DFT results

formula, space group, functional, result
MgZnTe2, P3m1, DFT (LDA), unit cell volume (4 atoms) 120.2 Å³
Co5O6, C2/m, r²SCAN+U+rVV10, cell volume (22 atoms) 214.9 Å³
α-quartz GeO2, -, MACE-MPA-0 (machine-learned potential), cell volume V (Z = 3) 129.3 Å³; volume per atom 14.37 Å³
GdRbS2, R-3m, DFT (r2SCAN), "unit-cell volume (hexagonal axes, 12 atoms) 336.7 Å³"
Cs2AgPbF6, Fm-3m, hybrid DFT (HSE06), unit cell volume 807.2 Å³; number of atoms in the cell 40
HfW2O2Se4, P-3m1, r²SCAN+rVV10, unit cell volume (Z = 1) 164.9 Å³
AgSbTeSe, I-4m2, DFT (PBEsol), unit-cell volume (16 atoms) 398.9 Å³
Na2PbSnF6, R3, DFT (r2SCAN), "cell volume (hexagonal axes, 30 atoms) 475.5 Å³"
ScZrRuCu, P4mm, MACE-MPA-0 (machine-learned potential), conventional cell volume (Z = 1) 69.21 Å³; volume per atom 17.30 Å³
CrP3O9, P2_1/c, r²SCAN+U, unit cell volume 766.5 Å³; number of formula units Z 4
InScSe3, P6_3/mmc, DFT (PBEsol), volume of the conventional unit cell (10 atoms) 261.1 Å³; volume per atom 26.11 Å³
B2 RuAl, Pm-3m, DFT (r2SCAN), unit cell volume (2 atoms) 26.73 Å³
BaSr3Ag4, Im-3m, DFT (r2SCAN), unit cell volume (16 atoms) 489.6 Å³
Al5BiP4, Pmm2, r²SCAN+rVV10, conventional cell volume (80 atoms) 1726 Å³
AsSCl, P3m1, rev-vdW-DF2, conventional cell volume 67.28 Å³; number of atoms in the cell 3
Au2Zn7, P-3m1, DFT (r2SCAN), volume of the unit cell 133.1 Å³; number of formula units Z 1